DFT results

r²SCAN+rVV10 predicts that Ge2F2IBr [#9] has a mean bond length at the Br site for 2-fold coordination of 2.658 Å and a mean bond length at the I site for 2-fold coordination of 2.855 Å.